Computed values

We ran HSE06 hybrid DFT on hexagonal InSc3 and found that its cell volume V (8 atoms) is 187.6 Å³ and its volume per atom is 23.45 Å³.

We ran r2SCAN+rVV10 on Ba8AsN4 (C2/m, no. 12) and found that its unit cell volume is 854.6 Å³ and its number of atoms in the cell is 26.

We ran GAM on V4C2AsSe (P-6m2) and found that its unit cell volume is 94.38 Å³ and its number of formula units Z is 1.

When YZnGa (P63mc) is calculated with MS-B86bl, the unit cell volume (6 atoms) is 120.2 Å³.

When the strontium scandium niobium oxide Sr2ScNbO6 (Fm-3m, no. 225) is calculated with GGA-PBEsol, the cell volume is 523.7 Å³ and the number of atoms in the cell is 40.

We ran r2SCAN meta-GGA on LuAsO4 (I41/amd) and found that its unit cell volume is 303.6 Å³, its number of formula units Z is 4 and its volume per atom is 12.65 Å³.

We ran HSE06+D3 on CO14 (R-3m, no. 166) (remark: doubtful: two programs disagree under rVV10) and found that its volume of the conventional unit cell (hexagonal axes, 45 atoms) is 613.8 Å³.

We ran r2SCAN meta-GGA on the cesium tantalum tungsten antimonide CsTa14W20Sb4 (P4/mmm, no. 123) and found that its unit cell volume is 744.5 Å³ and its number of atoms in the cell is 39.